Computed values

YZr2N3 (space group P-3m1) by DFT (r2SCAN) -> resistivity at 300 K 19 μΩ cm